Simulation summary

Crystal, Symmetry, Theory, Result
monoclinic W2Mo2S5Se3, "Pm, #6", GFN1-xTB (tight binding), volume of the conventional unit cell 216.1 Å³; number of formula units Z 1
orthorhombic SrCo2Ga5, "Immm, #71", HSE12s, volume of the conventional unit cell (Z = 2) 277.6 Å³
rhombohedral B4PNSb2, "R3m, #160", PET-OMAD-S (machine-learned potential), "unit cell volume (hexagonal axes, Z = 3) 319.4 Å³"
orthorhombic Ca2PaH8, "Immm, #71", r²SCAN, unit-cell volume 224.2 Å³; number of atoms in the cell 22
orthorhombic Ti2NbMoSi4, "Pmmm, #47", GGA-PBEsol, unit cell volume (8 atoms) 115.9 Å³
Cu3IBr2, P-3m1, r²SCAN, unit-cell volume 123.6 Å³; number of formula units Z 1
rhombohedral Li4PrZnSb3, "R3m, #160", r2SCAN+rVV10, conventional cell volume (hexagonal axes) 598.3 Å³; number of atoms in the cell 27
defect chalcopyrite HgIn2Te4, -, r2SCAN+rVV10, unit cell volume (Z = 2) 492.1 Å³; volume per atom 35.15 Å³
monoclinic Hf2RhIrBi2, "Pm, #6", r²SCAN, conventional cell volume (24 atoms) 523.9 Å³
HfZrTaS6, P3m1, r2SCAN+D3(BJ), unit cell volume (Z = 1) 192.1 Å³
monoclinic K2VW3O12, "C2/m, #12", r2SCAN+U, unit cell volume 527.4 Å³; number of atoms in the cell 36
Cu2AgAu7AlO2, R3m, r2SCAN+rVV10, "cell volume V (hexagonal axes, 39 atoms) 567.8 Å³"